ordered Ta₁.₅Nb₀.₅CAs (P3m1) by r2SCAN -> E_hull 14 meV per atom, cohesive energy per atom 7.10 eV atom⁻¹, electronic density of states at the Fermi level N(EF) 0.30 per eV per atom, band-structure Sommerfeld coefficient γ_band 2.84 mJ/(mol K²), ρ_calc 11.8 g/cm^3, ΔHf (incl. SOC) -0.687 eV atom⁻¹
Sn₃Au₂PdCa₃ (P6̄2m) by r2SCAN -> E_hull 21 meV per atom, cohesive energy per atom 3.79 eV atom⁻¹, electronic density of states at the Fermi level N(EF) 0.60 per eV per atom, band-structure Sommerfeld coefficient γ_band 12.69 mJ/(mol K²), ρ_calc 7.78 g/cm^3, ΔHf (incl. SOC) -0.804 eV atom⁻¹
NiCaAsH₂ (P6₃/mmc) by r2SCAN -> E_hull 0.0 meV per atom, cohesive energy per atom 3.47 eV atom⁻¹, electronic density of states at the Fermi level N(EF) 0.20 per eV per atom, band-structure Sommerfeld coefficient γ_band 2.40 mJ/(mol K²), ρ_calc 4.89 g/cm^3
PdCaBaSi₃ (Fmmm) by r2SCAN -> E_hull 40 meV per atom, cohesive energy per atom 4.35 eV atom⁻¹, electronic density of states at the Fermi level N(EF) 0.39 per eV per atom, band-structure Sommerfeld coefficient γ_band 5.46 mJ/(mol K²), ρ_calc 4.32 g/cm^3
Sn₂VNb₃C₂ (P3m1) by r2SCAN -> E_hull 22 meV per atom, cohesive energy per atom 6.16 eV atom⁻¹, electronic density of states at the Fermi level N(EF) 0.52 per eV per atom, band-structure Sommerfeld coefficient γ_band 9.84 mJ/(mol K²), ρ_calc 8.00 g/cm^3, ΔHf (incl. SOC) -0.450 eV atom⁻¹
Ga₆CoY (P4/mmm) by r2SCAN -> E_hull 38 meV per atom, cohesive energy per atom 3.59 eV atom⁻¹, electronic density of states at the Fermi level N(EF) 0.32 per eV per atom, band-structure Sommerfeld coefficient γ_band 6.00 mJ/(mol K²), ρ_calc 6.85 g/cm^3
CuPdYSi₂ (I4̄m2) by r2SCAN -> E_hull 0.0 meV per atom, cohesive energy per atom 5.10 eV atom⁻¹, electronic density of states at the Fermi level N(EF) 0.31 per eV per atom, band-structure Sommerfeld coefficient γ_band 3.70 mJ/(mol K²), ρ_calc 6.42 g/cm^3
Hf₂SbTe₂ (P2₁/m) by r²SCAN+rVV10 -> E_hull 43 meV per atom, cohesive energy per atom 5.04 eV atom⁻¹, electronic density of states at the Fermi level N(EF) 0.49 per eV per atom, band-structure Sommerfeld coefficient γ_band 5.75 mJ/(mol K²), ρ_calc 8.73 g/cm^3, ΔHf (incl. SOC) -0.806 eV atom⁻¹